Q: What does r²SCAN give for Ba(SCN)Cl (space group P21/m)?
A: The abs(CQ) for S is 36.1 MHz, the position of the highest-frequency peak in the sulfur NQR spectrum is 18.0 MHz, the electric field gradient (EFG) Vzz at chlorine nuclei is 0.99 ×10²¹ V/m², the quadrupole asymmetry parameter for chlorine is 0.43, the abs(CQ) for Cl is 1.96 MHz and the position of the highest-frequency peak in the chlorine NQR spectrum is 1.01 MHz.

Q: What does r2SCAN with HSE06 band edges give for N on Se's site in Cu2Al2SeS3 (space group C2) (remark: further charges may be stable)?
A: The photoluminescence linewidth at 300 K for recombination of a conduction-band electron with the defect in charge state 0 is 0.26 eV.

Task: estimate the SevenNet-l3i5 (machine-learned potential) result for Hf3Ba3Sb5P (space group Cm).
Answer: VRH shear modulus G 21.31 GPa, E_VRH 55.56 GPa, highest Γ-point phonon frequency of the simulation cell 274.2 cm^-1, formation energy referenced to the R-3m phases of BaHfP2 and BaHfSb2 -20.94 meV/atom, Poisson's ratio νH in the Hill approximation 0.304 and polycrystalline longitudinal sound velocity 3.284 km/s

Q: What does r²SCAN give for the random-alloy phase of Ca0.5Y0.5Mn2Ge2 (space group I4/mmm)?
A: The average calcium–manganese nearest-neighbour (NN) separation is 3.40 angstrom, the average calcium–germanium nearest-neighbour (NN) separation is 3.19 angstrom, the average yttrium–manganese nearest-neighbour (NN) separation is 3.39 angstrom and the average yttrium–germanium nearest-neighbour (NN) separation is 3.17 angstrom.

Task: estimate the r2SCAN+rVV10 result for a (112)-oriented GaNdSi surface (space group I4_1md).
Answer: specific surface energy 1.18 J/m^2

Task: estimate the r2SCAN+rVV10 result for AcHBrCl (space group R3m).
Answer: calculated electronic band gap of a single layer 5.15 eV, calculated minimum direct band gap of the monolayer 5.35 eV and calculated energy gap of an isolated layer including spin–orbit effects 5.05 eV

Task: estimate the r²SCAN result for Zr5Mg24 (space group I-43m).
Answer: Zr 4d partial density of states at the Fermi level per eV per Zr atom 1.53

Task: estimate the r2SCAN+rVV10 result for GaIn2BiS6 (space group C2/c).
Answer: Bi 6s orbital occupancy per atom 2.0, band center ε_6s − E_VBM of occupied Bi states -9.79 eV, Bi 6p orbital occupancy per atom 2.1, In 5s orbital occupancy per atom 0.9, band center ε_5s − E_VBM of occupied In states -6.19 eV and In 5p orbital occupancy per atom 1.5

Task: estimate the r²SCAN result for the (11-20) surface of Gd6IrO12 (space group R-3) (ending in Gd over O).
Answer: site-projected magnetic moment of the outermost Gd atoms 6.74 μ_B and site-projected magnetic moment of the outermost Ir atoms 1.10 μ_B

Task: estimate the r2SCAN+rVV10 result for TlK2RbBr6 (space group R3).
Answer: average Bader volume of Rb 28.5 Å³, average Bader volume of K 22.6 Å³, average Bader volume of Tl 19.6 Å³ and average Bader volume of Br 43.8 Å³

Task: estimate the r²SCAN result for In3Pd2Sc (space group Pmc2_1).
Answer: reflectivity for light of wavelength 450 nm 61 %, reflectivity for light of wavelength 550 nm 63 %, reflectivity for light of wavelength 633 nm 65 % and reflectivity for light of wavelength 650 nm 65 %

Task: estimate the r2SCAN with spin–orbit coupling result for holes in SrHI (space group P4/nmm).
Answer: peak τ-scaled power factor σS²/τ at 300 K 4.0 ×10¹⁰ W/(m K² s), peak τ-scaled power factor σS²/τ at 600 K 10 ×10¹⁰ W/(m K² s) and peak τ-scaled power factor σS²/τ at 900 K 19 ×10¹⁰ W/(m K² s)

Task: estimate the r2SCAN+U result for V4Pd3CaO12 (space group R-3).
Answer: D(EF) 0.068 per eV per atom

Q: What does r2SCAN+rVV10 shifted to the HSE06 gap give for PtP2Br8 (space group C2/m)?
A: The calculated onset energy in excess of the band gap Eg is 0.31 eV, the linear absorption coefficient (direct transitions, 589 nm) is 0.00 per μm and the theoretical maximum power conversion efficiency of a 0.5 μm thick solar cell from direct absorption is 9.1 %.

Task: estimate the r²SCAN result for ordered Sr0.5Ca0.5ClF (space group P4/nmm).
Answer: average Bader volume of Sr 16.4 Å³, average Bader volume of Ca 12.5 Å³, average Bader volume of Cl 27.9 Å³ and average Bader volume of F 13.0 Å³

Q: What does r2SCAN+rVV10 give for IrTlK2Br6 (space group R-3)?
A: The K 3p orbital occupancy per atom is 6.0, the band center ε_3p − E_VBM of occupied K states is -13.15 eV, the Tl 6s orbital occupancy per atom is 1.9, the band center ε_6s − E_VBM of occupied Tl states is -4.23 eV, the Tl 6p orbital occupancy per atom is 0.9 and the Ir 5d orbital occupancy per atom is 7.6.

Task: estimate the r2SCAN+rVV10 with HSE06 band edges result for the PrBr3(10-10) [P6_3/m]/Th3N4(0001) [R-3m] heterointerface (remark: 4f levels left out).
Answer: band offset VBM(film) − VBM(substrate) -3.01 eV and band offset CBM(film) − CBM(substrate) -0.93 eV

Task: estimate the mBJ result for Sc2GeSe4 (space group Fd-3m).
Answer: directional harmonic mean hole mass ⟨1/mh*⟩⁻¹ 0.466 m0

Task: estimate the r2SCAN+SOC result for CuHfSi2 (space group P4/nmm) (ε_biax = +2.4% in the (001) plane).
Answer: mean density of states in a window of roughly ±0.2 eV centred on EF 0.400 states/eV per atom, strain energy 12.69 meV/atom and mean in-plane stress (negative in compression) 5.441 GPa

Task: estimate the r2SCAN+rVV10 result for Ti-Pb-O glass (cation ratio Ti:Pb = 62:38) (remark: a learned potential made the glass).
Answer: high-frequency relative permittivity (ε∞) 5.15 and εs 28.2

Q: What does r2SCAN+rVV10 shifted to the HSE06 gap give for Na2RbSbCl6 (space group R3)?
A: The direct absorption onset at α = 1 μm⁻¹ is 4.55 eV, the calculated onset energy in excess of the band gap Eg is 0.06 eV, the direct absorption onset at α = 10 μm⁻¹ is 4.62 eV, the linear absorption coefficient (direct transitions, 589 nm) is 0.00 per μm and the theoretical maximum power conversion efficiency of a 0.5 μm thick solar cell from direct absorption is 0.0 %.

Q: What does r²SCAN give for ScCrPd14 (space group P4/mmm)?
A: The average partial charge on scandium by Bader partitioning is 1.66 e, the average partial charge on chromium by Bader partitioning is 1.04 e and the average partial charge on palladium by Bader partitioning is -0.19 e.

Q: What does r2SCAN+rVV10, from the optical spectrum give for CuY2Ge4 (space group Amm2)?
A: The intraband plasma frequency is 4.04 eV.

Task: estimate the r²SCAN result for CdO (space group P63mc).
Answer: average partial charge on cadmium by Bader partitioning 1.20 e and average partial charge on oxygen by Bader partitioning -1.20 e

Task: estimate the r²SCAN result for Sn2PtSr2 (space group C2/m) (remark: metallic, and in good metals electrons carry most of the heat).
Answer: K/G 1.93, longitudinal sound velocity 3.49 km/s, transverse wave speed cT 1.93 km/s, average elastic wave velocity vm 2.15 km/s, Debye temperature TD 209 K and κph,min 0.44 W/m-K

Q: What does r2SCAN+rVV10 give for Sn3MnSe4 (space group Cmmm)?
A: The calculated Eg^SOC is 0.08 eV.

Task: estimate the r²SCAN result for Zn2Mg15Y2 (space group R-3m).
Answer: Y 4d orbital occupancy per atom 2.7, centre of gravity of the occupied Y 4d states with respect to the Fermi energy -1.17 eV, Zn 3d orbital occupancy per atom 10 and centre of gravity of the occupied Zn 3d states with respect to the Fermi energy -7.11 eV

Task: estimate the r2SCAN+rVV10 result for Li3Sb(111) [Fm-3m] with an In4Sn3O12(001) [P-1] overlayer.
Answer: interface separation energy 1.94 J/m^2 and shortest interfacial contact distance 1.81 angstrom

Q: What does r2SCAN+rVV10 give for MgGeAs2(001) [I-42d] with a SrGa4O7(100) [C2/c] overlayer?
A: The interface separation energy is 1.76 J/m^2, the shortest interfacial contact distance is 1.92 angstrom and the interfacial dipole energy is 0.193 eV.

Q: What does r²SCAN give for the Bi-for-As or Bi-for-P substitution at the heterointerface of In0.5Ga0.5As on (001)-oriented InP (2D concentration of 1.43×10¹⁴ atoms per cm²)?
A: The interfacial segregation energy relative to bulk InP is -0.07 eV, the interfacial segregation energy relative to bulk In0.5Ga0.5As is 0.04 eV, the energy of partitioning from InP into In0.5Ga0.5As is -0.12 eV and the band offset shift (In0.5Ga0.5As − InP) is 0.00 eV.

Task: estimate the EAM (force field) result for ZrNi5 (space group Cmmm).
Answer: lowest zone-centre optic mode frequency (negative when imaginary) 128.4 cm^-1

Task: estimate the r2SCAN with HSE06 band edges result for Mo on As's site in AgSnO(AsO4) (space group C2/c) (remark: further charges may be stable).
Answer: 0–0 transition energy for hole capture starting from charge state 0 2.00 eV, relaxation energy E_rel (hole capture, initial charge 0) 0.69 eV, ⟨ħω⟩ (h⁺ capture, initial q = 0) 82 meV, S (Huang–Rhys, lower bound) for h⁺ capture at q = 0 8.4, classical hole capture barrier (q = 0) 0.63 eV and emission peak energy for radiative hole capture in charge state 0 1.32 eV